DFT results

| Formula | Space group | Theory | Remark | Result |
|---|---|---|---|---|
| tetragonal Cu2BeSnTe4 | I-4 | HSEsol | - | net moment per formula unit 0.00 μB |
| tetragonal Gd4BiSbC4 | P4/mmm | BEEF-vdW | another spin order may be lower | magnetic moment 27.70 μB/formula unit |
| monoclinic USbO5 | C2/c | r²SCAN+U | - | net magnetic moment 0.00 μB/formula unit |
| trigonal Mo3PN4 | P-31m | r²SCAN+rVV10 | - | magnetic moment 0.00 μB per formula unit |
| tetragonal PrFe2Ge2 | I4/mmm | r2SCAN meta-GGA | 4f moments left out | magnetic moment 5.39 μB per formula unit |
| Ca2HfFeO6 | Fm-3m | DFT (PBEsol) | another spin order may be lower | total magnetic moment 2.0 μB/formula unit |
| hexagonal NpF3 | P6_3/m | PBEsol+U | another spin order may be lower | net moment 4.0 μB/formula unit |
| cubic B4As3P | P-43m | HSE06 hybrid DFT | - | net magnetic moment 0.00 μB/formula unit |
| GdNi3 | R-3m | r2SCAN meta-GGA | - | total magnetic moment 6.54 μB/formula unit |
| rhombohedral Mg3Ni3MnO8 | R-3m | r²SCAN+U | - | magnetic moment 3.0 μB per formula unit |
| monoclinic Sr3Sn2Se5 | C2/m | r²SCAN+rVV10 | - | magnetic moment 0.00 μB per formula unit |
| hexagonal Li3Zn2Sn4 | P6_3/mmc | r2SCAN meta-GGA | - | magnetic moment 0.00 μB/formula unit |